First-principles data

orthorhombic SnIn2Sr8 (Immm) by r2SCAN meta-GGA => Drude plasma frequency 1.77 eV, Fermi-surface rms average of vF 3.81 ×10⁵ m/s, ρλ 62.1 ×10⁻¹⁶ Ω m², smallest intraband plasma frequency 1.23 eV, highest plasma frequency ωp in any direction 2.25 eV, ρλ product along the best axis 40.8 ×10⁻¹⁶ Ω m²
orthorhombic Zn2NiLa5 (Pbam) by r2SCAN meta-GGA => Drude plasma frequency 1.95 eV, Fermi-surface rms average of vF 2.35 ×10⁵ m/s, ρλ 31.7 ×10⁻¹⁶ Ω m², smallest intraband plasma frequency 1.48 eV, highest plasma frequency ωp in any direction 2.64 eV, ρλ product along the best axis 18.0 ×10⁻¹⁶ Ω m²
tetragonal CuAg2SiS4 (I-4) by r2SCAN meta-GGA => Drude plasma frequency 1.61 eV, Fermi-surface rms average of vF 1.77 ×10⁵ m/s, ρλ 38.3 ×10⁻¹⁶ Ω m², smallest intraband plasma frequency 1.52 eV, highest plasma frequency ωp in any direction 1.65 eV, ρλ product along the best axis 35.3 ×10⁻¹⁶ Ω m²
hexagonal Al4CoU (P-62m) by r2SCAN meta-GGA => Drude plasma frequency 1.55 eV, Fermi-surface rms average of vF 1.67 ×10⁵ m/s, ρλ 38.6 ×10⁻¹⁶ Ω m², smallest intraband plasma frequency 1.41 eV, highest plasma frequency ωp in any direction 1.82 eV, ρλ product along the best axis 28.2 ×10⁻¹⁶ Ω m²
trigonal Ga2Nb3TiC2 (P3m1) by r2SCAN meta-GGA => Drude plasma frequency 3.49 eV, Fermi-surface rms average of vF 4.29 ×10⁵ m/s, ρλ 19.1 ×10⁻¹⁶ Ω m², smallest intraband plasma frequency 2.25 eV, highest plasma frequency ωp in any direction 3.96 eV, ρλ product along the best axis 15.4 ×10⁻¹⁶ Ω m²
monoclinic Nb10C7 (C2/m) by r2SCAN meta-GGA => Drude plasma frequency 2.33 eV, Fermi-surface rms average of vF 2.92 ×10⁵ m/s, ρλ 28.4 ×10⁻¹⁶ Ω m², smallest intraband plasma frequency 2.20 eV, highest plasma frequency ωp in any direction 2.55 eV, ρλ product along the best axis 24.9 ×10⁻¹⁶ Ω m²
In7Sn (Fm-3m) by r2SCAN meta-GGA => Drude plasma frequency 8.85 eV, Fermi-surface rms average of vF 13.1 ×10⁵ m/s, ρλ 8.84 ×10⁻¹⁶ Ω m²
cubic ZnIrRhSi (F-43m) by r2SCAN meta-GGA => Drude plasma frequency 5.19 eV, Fermi-surface rms average of vF 5.62 ×10⁵ m/s, ρλ 14.2 ×10⁻¹⁶ Ω m²
monoclinic PtCo2 (Cm) by r2SCAN meta-GGA => Drude plasma frequency 5.83 eV, Fermi-surface rms average of vF 4.54 ×10⁵ m/s, ρλ 8.62 ×10⁻¹⁶ Ω m², smallest intraband plasma frequency 5.28 eV, highest plasma frequency ωp in any direction 6.54 eV, ρλ product along the best axis 6.67 ×10⁻¹⁶ Ω m²
tetragonal Pt3LaP (I4mm) by r2SCAN meta-GGA => Drude plasma frequency 3.71 eV, Fermi-surface rms average of vF 4.63 ×10⁵ m/s, ρλ 17.4 ×10⁻¹⁶ Ω m², smallest intraband plasma frequency 3.62 eV, highest plasma frequency ωp in any direction 3.88 eV, ρλ product along the best axis 16.9 ×10⁻¹⁶ Ω m²
Nb2NiTe6 (C2/m) by r2SCAN+rVV10 => Drude plasma frequency 1.95 eV, Fermi-surface rms average of vF 3.89 ×10⁵ m/s, ρλ 53.2 ×10⁻¹⁶ Ω m², smallest intraband plasma frequency 0.74 eV, highest plasma frequency ωp in any direction 2.96 eV, ρλ product along the best axis 24.9 ×10⁻¹⁶ Ω m²
tetragonal CuPd3Hf8 (P4/mmm) by r2SCAN meta-GGA => Drude plasma frequency 3.75 eV, Fermi-surface rms average of vF 4.21 ×10⁵ m/s, ρλ 16.2 ×10⁻¹⁶ Ω m², smallest intraband plasma frequency 2.51 eV, highest plasma frequency ωp in any direction 4.23 eV, ρλ product along the best axis 12.9 ×10⁻¹⁶ Ω m²
orthorhombic Sn4PtPdLa2 (Amm2) by r2SCAN meta-GGA => Drude plasma frequency 3.97 eV, Fermi-surface rms average of vF 6.04 ×10⁵ m/s, ρλ 20.0 ×10⁻¹⁶ Ω m², smallest intraband plasma frequency 2.91 eV, highest plasma frequency ωp in any direction 4.48 eV, ρλ product along the best axis 16.5 ×10⁻¹⁶ Ω m²
orthorhombic Zn3PtBa4 (Pmm2) by r2SCAN meta-GGA => Drude plasma frequency 2.67 eV, Fermi-surface rms average of vF 3.25 ×10⁵ m/s, ρλ 24.6 ×10⁻¹⁶ Ω m², smallest intraband plasma frequency 1.46 eV, highest plasma frequency ωp in any direction 3.25 eV, ρλ product along the best axis 17.7 ×10⁻¹⁶ Ω m²
tetragonal AgCuSrAs2 (P4/nmm) by r2SCAN meta-GGA => Drude plasma frequency 4.55 eV, Fermi-surface rms average of vF 7.90 ×10⁵ m/s, ρλ 19.8 ×10⁻¹⁶ Ω m², smallest intraband plasma frequency 1.42 eV, highest plasma frequency ωp in any direction 5.48 eV, ρλ product along the best axis 13.8 ×10⁻¹⁶ Ω m²
Ca3IrCu2 (Pnma) by r2SCAN meta-GGA => Drude plasma frequency 2.29 eV, Fermi-surface rms average of vF 2.79 ×10⁵ m/s, ρλ 28.6 ×10⁻¹⁶ Ω m², smallest intraband plasma frequency 1.84 eV, highest plasma frequency ωp in any direction 2.68 eV, ρλ product along the best axis 21.0 ×10⁻¹⁶ Ω m²
monoclinic Ca4SiBi (C2/c) by r2SCAN meta-GGA => Drude plasma frequency 2.02 eV, Fermi-surface rms average of vF 4.68 ×10⁵ m/s, ρλ 64.6 ×10⁻¹⁶ Ω m², smallest intraband plasma frequency 0.50 eV, highest plasma frequency ωp in any direction 3.39 eV, ρλ product along the best axis 24.4 ×10⁻¹⁶ Ω m²
monoclinic PtSc3Si3 (C2/m) by r2SCAN meta-GGA => Drude plasma frequency 2.59 eV, Fermi-surface rms average of vF 3.32 ×10⁵ m/s, ρλ 26.0 ×10⁻¹⁶ Ω m², smallest intraband plasma frequency 2.35 eV, highest plasma frequency ωp in any direction 3.01 eV, ρλ product along the best axis 20.3 ×10⁻¹⁶ Ω m²
trigonal In2Pt3PdLa2 (P3m1) by r2SCAN meta-GGA => Drude plasma frequency 4.39 eV, Fermi-surface rms average of vF 5.89 ×10⁵ m/s, ρλ 16.4 ×10⁻¹⁶ Ω m², smallest intraband plasma frequency 3.17 eV, highest plasma frequency ωp in any direction 4.89 eV, ρλ product along the best axis 13.5 ×10⁻¹⁶ Ω m²
triclinic SnZr3Sc (P-1) by r2SCAN meta-GGA => Drude plasma frequency 1.91 eV, Fermi-surface rms average of vF 2.14 ×10⁵ m/s, ρλ 31.0 ×10⁻¹⁶ Ω m², smallest intraband plasma frequency 1.65 eV, highest plasma frequency ωp in any direction 2.07 eV, ρλ product along the best axis 27.0 ×10⁻¹⁶ Ω m²
tetragonal SnRhNi (P4/nmm) by r2SCAN meta-GGA => Drude plasma frequency 4.37 eV, Fermi-surface rms average of vF 3.93 ×10⁵ m/s, ρλ 11.0 ×10⁻¹⁶ Ω m², smallest intraband plasma frequency 4.25 eV, highest plasma frequency ωp in any direction 4.61 eV, ρλ product along the best axis 8.88 ×10⁻¹⁶ Ω m²
monoclinic Mo9Ta2 (C2/m) by r2SCAN meta-GGA => Drude plasma frequency 6.40 eV, Fermi-surface rms average of vF 7.31 ×10⁵ m/s, ρλ 9.55 ×10⁻¹⁶ Ω m², smallest intraband plasma frequency 6.09 eV, highest plasma frequency ωp in any direction 6.60 eV, ρλ product along the best axis 9.31 ×10⁻¹⁶ Ω m²
hexagonal SnAu2Ba2As (P-6m2) by r2SCAN meta-GGA => Drude plasma frequency 3.11 eV, Fermi-surface rms average of vF 5.28 ×10⁵ m/s, ρλ 34.1 ×10⁻¹⁶ Ω m², smallest intraband plasma frequency 0.47 eV, highest plasma frequency ωp in any direction 3.79 eV, ρλ product along the best axis 23.2 ×10⁻¹⁶ Ω m²
Sc5RuGa2 (Pbam) by r2SCAN meta-GGA => Drude plasma frequency 2.34 eV, Fermi-surface rms average of vF 2.52 ×10⁵ m/s, ρλ 24.4 ×10⁻¹⁶ Ω m², smallest intraband plasma frequency 2.18 eV, highest plasma frequency ωp in any direction 2.54 eV, ρλ product along the best axis 21.4 ×10⁻¹⁶ Ω m²
orthorhombic Zn5Cu6Ni (Immm) by r2SCAN meta-GGA => Drude plasma frequency 7.14 eV, Fermi-surface rms average of vF 9.00 ×10⁵ m/s, ρλ 9.03 ×10⁻¹⁶ Ω m², smallest intraband plasma frequency 6.52 eV, highest plasma frequency ωp in any direction 7.70 eV, ρλ product along the best axis 7.91 ×10⁻¹⁶ Ω m²
tetragonal Sn3GaAu4Sr2 (P-4m2) by r2SCAN meta-GGA => Drude plasma frequency 5.21 eV, Fermi-surface rms average of vF 7.91 ×10⁵ m/s, ρλ 15.0 ×10⁻¹⁶ Ω m², smallest intraband plasma frequency 4.48 eV, highest plasma frequency ωp in any direction 5.54 eV, ρλ product along the best axis 13.1 ×10⁻¹⁶ Ω m²
orthorhombic In3Au8La3 (Immm) by r2SCAN meta-GGA => Drude plasma frequency 3.44 eV, Fermi-surface rms average of vF 4.55 ×10⁵ m/s, ρλ 21.0 ×10⁻¹⁶ Ω m², smallest intraband plasma frequency 3.05 eV, highest plasma frequency ωp in any direction 4.10 eV, ρλ product along the best axis 15.2 ×10⁻¹⁶ Ω m²
orthorhombic Ga2AuY (Cmcm) by r2SCAN meta-GGA => Drude plasma frequency 4.10 eV, Fermi-surface rms average of vF 5.90 ×10⁵ m/s, ρλ 19.6 ×10⁻¹⁶ Ω m², smallest intraband plasma frequency 3.85 eV, highest plasma frequency ωp in any direction 4.53 eV, ρλ product along the best axis 15.5 ×10⁻¹⁶ Ω m²
TaSeS (P-3m1) by r2SCAN+rVV10 => Drude plasma frequency 2.02 eV, Fermi-surface rms average of vF 2.67 ×10⁵ m/s, ρλ 35.9 ×10⁻¹⁶ Ω m², smallest intraband plasma frequency 0.82 eV, highest plasma frequency ωp in any direction 2.41 eV, ρλ product along the best axis 25.4 ×10⁻¹⁶ Ω m²
cubic Ga2Ru3Y5 (I2_13) by r2SCAN meta-GGA => Drude plasma frequency 1.87 eV, Fermi-surface rms average of vF 2.20 ×10⁵ m/s, ρλ 33.4 ×10⁻¹⁶ Ω m²
monoclinic Bi3In2Ba2 (C2/m) by r2SCAN+rVV10 => Drude plasma frequency 1.70 eV, Fermi-surface rms average of vF 4.68 ×10⁵ m/s, ρλ 84.0 ×10⁻¹⁶ Ω m², smallest intraband plasma frequency 0.74 eV, highest plasma frequency ωp in any direction 2.15 eV, ρλ product along the best axis 53.5 ×10⁻¹⁶ Ω m²
orthorhombic CuMg4Y (Cmmm) by r2SCAN meta-GGA => Drude plasma frequency 3.54 eV, Fermi-surface rms average of vF 4.79 ×10⁵ m/s, ρλ 20.5 ×10⁻¹⁶ Ω m², smallest intraband plasma frequency 2.61 eV, highest plasma frequency ωp in any direction 4.62 eV, ρλ product along the best axis 13.1 ×10⁻¹⁶ Ω m²